{"compound": "pyrochlore iridate Y2Ir2O7", "system": "isolated S impurity", "method": "r²SCAN", "remark": "it replaces Ir", "solution energy referenced to the solute chemical potential at saturation [eV]": 4.30, "volume difference relative to the pure host [Å³ per solute atom]": -8.1}
{"compound": "Bi2ZnO4", "space_group": "C2/m", "method": "HSE", "electronic dielectric constant": 5.14, "n": 2.27, "optical birefringence": 0.286, "sub-bandgap reflectance": 0.150, "optical polarizability [Å³ per formula unit]": 14.3}
{"compound": "Li2Pd3O4", "space_group": "Immm", "method": "r²SCAN", "effective mass of electrons [m_0]": 1.60}
{"compound": "Li5AsO", "space_group": "P21/m", "method": "r²SCAN+rVV10", "ΔH_f [eV atom⁻¹]": -1.3}
{"compound": "Ba4PuRu3O12", "space_group": "R-3m", "method": "r²SCAN", "V/N [Å^3/atom]": 15}
{"compound": "Ta4Rh3Pd9", "space_group": "P-6m2", "method": "r²SCAN", "ε_2 at 0.5 eV excluding the intraband (Drude) term": 19, "ε_2 at 0.75 eV excluding the intraband (Drude) term": 19, "ε_2 at 1 eV excluding the intraband (Drude) term": 26, "ε_2 at 1.25 eV excluding the intraband (Drude) term": 30, "ε_2 at 1.5 eV excluding the intraband (Drude) term": 32, "ε_2 at 2 eV excluding the intraband (Drude) term": 36}
{"compound": "Ru2HfGa", "space_group": "Fm-3m", "method": "r²SCAN", "ΔH_f [eV atom⁻¹]": -0.6}
{"compound": "Hf3Ni2CuAl3", "space_group": "P-62m", "method": "r²SCAN", "ΔH_f [eV atom⁻¹]": -0.6}
{"compound": "Sc2P3N7", "space_group": "P-421m", "system": "conduction electrons", "method": "HSE06 + spin-orbit coupling", "Seebeck coefficient α for a doping density of 1e+18/cm³ at 300 K [μV/K]": -492, "Seebeck coefficient α for a doping density of 1e+19/cm³ at 300 K [μV/K]": -296, "Seebeck coefficient α for a doping density of 1e+20/cm³ at 300 K [μV/K]": -123, "Seebeck coefficient α for a doping density of 1e+21/cm³ at 300 K [μV/K]": -29}
{"compound": "CoZn6", "space_group": "Fm-3m", "method": "r²SCAN", "volume dependence of the magnetic moment, ∂ln m/∂ln V": 1.94, "bulk modulus [GPa]": 106}
{"compound": "Na4Al3Ge3O12Cl", "space_group": "P-43n", "method": "r²SCAN", "static dielectric constant ε_0": 5}
{"compound": "HfSbS", "space_group": "C2/m", "method": "r²SCAN", "abs(C_Q) for Sb [MHz]": 324, "highest nuclear quadrupole resonance frequency of antimony [MHz]": 89.6, "V_zz at the S nucleus [×10²¹ V/m²]": 1.94, "S-site field-gradient asymmetry parameter": 0.36, "abs(C_Q) for S [MHz]": 3.26, "highest nuclear quadrupole resonance frequency of sulfur [MHz]": 1.67}
{"compound": "CaBi2TiO6", "space_group": "R3", "method": "r²SCAN", "maximum thickness-shear electromechanical coupling coefficient k² [%]": 62.4, "maximum clamped-film piezoelectric constant e_31,f [C/m2]": 5.86, "maximum piezoelectric energy-harvesting figure of merit (FOM) [GPa]": 65.0}
{"compound": "Y3Mg7Cu2", "space_group": "R-3m", "method": "r²SCAN", "V/N [Å^3/atom]": 23}
{"compound": "Ca2MgSbAs", "space_group": "Cmc21", "method": "GGA-PBEsol", "K_0 [GPa]": 43}
{"compound": "Fe3TiO6", "space_group": "P1", "method": "r²SCAN+U", "remark": "without LO-TO splitting", "highest optical phonon frequency at Γ [cm⁻¹]": 677}
{"compound": "Fd-3m Ge (111) on a P-1 Bi4O7 (010) substrate", "method": "r²SCAN+rVV10 with HSE06 band edges", "valence band lineup (Ge measured from Bi4O7) [eV]": 1.12, "conduction band lineup (Ge measured from Bi4O7) [eV]": -0.30}
{"compound": "Ba2PmBiO6", "space_group": "C2/m", "method": "r²SCAN", "remark": "4f levels left out", "theoretical electronic band gap [eV]": 2.6}
{"compound": "wurtz-stannite Cu2CdSiSe4", "system": "vacant selenium site, site 4b at 0.23 0.16 0.64, in the growth that favours it most", "method": "r²SCAN with HSE06 band edges", "formation energy (charge +2, Fermi level at VBM) [eV]": 1.41, "formation energy (charge +1, Fermi level at VBM) [eV]": 2.00, "formation energy (charge 0, Fermi level at VBM) [eV]": 1.97, "formation energy (charge -1, Fermi level at VBM) [eV]": 3.37, "formation energy (charge -2, Fermi level at VBM) [eV]": 4.85}
{"compound": "SnC (tin monocarbide)", "space_group": "P42/mnm", "method": "B1WC", "theoretical electronic band gap [eV]": 1.9}
{"compound": "CoGa2", "space_group": "Fddd", "system": "(010) surface, 4.3 Å film", "method": "HSE", "electronic DOS in a window of about ±0.2 eV centered on the Fermi energy [states/eV per atom]": 0.387}
{"compound": "Rb2CaSn2S4", "space_group": "C2/m", "method": "r²SCAN+rVV10 shifted to the HSE06 gap", "theoretical absorption edge offset above E_g [eV]": 0.13, "absorption coefficient at 589 nm from direct transitions [per μm]": 10, "photovoltaic efficiency limit of a 0.5 μm film from direct optical transitions [%]": 27.9}
{"compound": "MgIr4Zn2Ge", "space_group": "P4/mmm", "method": "r²SCAN", "optical reflectivity R at 450 nm [%]": 48, "optical reflectivity R at 550 nm [%]": 46, "optical reflectivity R at 633 nm [%]": 44, "optical reflectivity R at 650 nm [%]": 44}
{"compound": "IrSb", "space_group": "P63/mmc", "method": "r²SCAN", "resistivity ρ_a at T = 300 K [μΩ-cm]": 20, "resistivity parallel to c at 300 K [μΩ-cm]": 29}